Simulation summary

formula; space group; functional; result
TaWS2Te2; P3m1; r2SCAN+rVV10; unit cell volume (Z = 1) 135.3 Å³
BaSr₈Ca₄; I4/m; r2SCAN; "unit cell volume 1368 Å³; number of atoms in the cell 26; volume per atom 52.62 Å³"
TlInSn₂S₄; P2/m; r2SCAN+rVV10; "unit cell volume 188.4 Å³; number of atoms in the cell 8"
AlGeTe3; R-3; r2SCAN; unit cell volume (hexagonal axes, 30 atoms) 929.4 Å³
Ti₅NbN₆; P3̄m1; r2SCAN; "unit cell volume (12 atoms) 116.7 Å³; volume per atom 9.728 Å³"
HfZrCuGe₄; Cmcm; r2SCAN; unit cell volume (28 atoms) 476.6 Å³
Fe8Si; I4/mmm; r2SCAN; "unit cell volume 211.1 Å³; number of atoms in the cell 18"
Mg₂ZnO₃; Immm; PET-OMat-S (machine-learned potential); "unit cell volume (12 atoms) 117.9 Å³; volume per atom 9.828 Å³"
TaW3Si8; C2/m; PBE; "unit cell volume 335.2 Å³; number of formula units Z 2; volume per atom 13.97 Å³"
Li₁₃Co₆RuO₂₀; Cm; r2SCAN+U; "unit cell volume 651.2 Å³; number of atoms in the cell 80"
MoWRh₆; P6̄m2; PBEsol; "unit cell volume (8 atoms) 110.6 Å³; volume per atom 13.82 Å³"
LiGdTi₂O₆; Pmn2₁; r2SCAN+U; "unit cell volume 219.2 Å³; number of atoms in the cell 20"
BaSrZr₂S₆; P6̄m2; PBEsol; "unit cell volume 239.6 Å³; number of formula units Z 1; volume per atom 23.96 Å³"
Rh; P6₃/mmc; r2SCAN+SOC; unit cell volume (4 atoms) 54.97 Å³
BaRu₂Sb₂; I4/mmm; LDA; "unit cell volume 231.0 Å³; number of formula units Z 2"
HoCuTeS; P3m1; r2SCAN+rVV10; "unit cell volume 95.32 Å³; number of formula units Z 1; volume per atom 23.83 Å³"